Computed values

When conduction electrons in Na2SnO3 (C2/c) is calculated with r²SCAN + SOC, the S at carrier concentration 1e+18 cm⁻³ and T = 900 K is -503 μV K⁻¹, the S at carrier concentration 1e+19 cm⁻³ and T = 900 K is -308 μV K⁻¹ and the S at carrier concentration 1e+20 cm⁻³ and T = 900 K is -133 μV K⁻¹.
We ran r²SCAN with HSE06 band edges on Zn on the Mg site in rutile MgF2 (in the growth that favours it most) (remark: further charges may be stable) and found that its charge-state +1 formation energy (EF at the VB maximum) is -2.00 eV, its charge-state 0 formation energy (EF at the VB maximum) is 0.14 eV, its charge-state -1 formation energy (EF at the VB maximum) is 9.44 eV and its charge-state -2 formation energy (EF at the VB maximum) is 18.56 eV.
When SrCuBi (I4_1md) is calculated with r²SCAN+D3(BJ), the DOS near EF (about ±0.2 eV) is 0.210 states/eV per atom.
We ran r2SCAN on KMgAuSe2 (P2/c) and found that its lowest q = 0 optical phonon frequency ν_opt (minus sign if imaginary) is 24.75 cm^-1, its average electronic part of the relative permittivity is 4.610 and its polarization-averaged long-wavelength refractive index is 2.147.
When YFe2Si3 (Cmcm) is calculated with r2SCAN, the plasma frequency is 2.67 eV, the root-mean-square Fermi velocity is 2.84 ×10⁵ m/s, the ρλ is 20.6 ×10⁻¹⁶ Ω m², the plasma frequency along the direction where it is lowest is 2.40 eV, the max. plasma freq. is 2.92 eV and the resistivity–mean free path product along the best axis is 18.3 ×10⁻¹⁶ Ω m².
When C14H9BrN4O (C2/m) is calculated with r²SCAN+rVV10 shifted to the HSE06 gap, the refractive index in the long-wavelength limit is 1.89, the ε_inf is 3.57, the refractive index at 589 nm is 1.98, the long-wavelength birefringence is 0.633, the birefringence at 589 nm is 0.751 and the Abbe coefficient is 13.
When Y4FeRuCo2 (Pm) is calculated with PBEsol, the magnetization M is 0.3 μB per atom.
We ran r2SCAN on ScRhCd4 (F-43m) and found that its formation energy from the elements is -0.1 eV/atom.
We ran HSE06 + SOC on conduction electrons in BaGa2GeSe6 (P1) and found that its S at carrier concentration 1e+18 cm⁻³ and T = 600 K is -677 μV K⁻¹, its S at carrier concentration 1e+19 cm⁻³ and T = 600 K is -478 μV K⁻¹, its S at carrier concentration 1e+20 cm⁻³ and T = 600 K is -282 μV K⁻¹ and its S at carrier concentration 1e+21 cm⁻³ and T = 600 K is -103 μV K⁻¹.
We ran HISS on Ta5WV4 (P4/mmm) and found that its cell volume per atom is 16 Å³ per atom.
We ran r²SCAN+rVV10 with HSE06 band edges on an InGaAs2 (112) [P-4m2] [zincblende (110)]/Ca2SnO4 (010) [Pbam] stack and found that its valence band offset Ev(InGaAs2) − Ev(Ca2SnO4) is 2.65 eV and its conduction band offset Ec(InGaAs2) − Ec(Ca2SnO4) is -1.26 eV.
When Ni12IrZn3 (P4/mmm) is calculated with r2SCAN, the Ni 3d contribution to N(EF) in states per eV per Ni atom is 0.80, the Ir 5d contribution to N(EF) in states per eV per Ir atom is 0.97 and the Zn 3d contribution to N(EF) in states per eV per Zn atom is 0.019.